Q: What does r2SCAN meta-GGA give for monoclinic PuNp₃Li₂S₆ (#12)?
A: The site-resolved magnetic moment (Pu) is 5.00 μB.

Q: What does r2SCAN meta-GGA give for Pd6PtAu (P4/mmm)?
A: The site-resolved magnetic moment (Pt) is 0.50 μB and the site-resolved magnetic moment (Au) is 0.05 μB.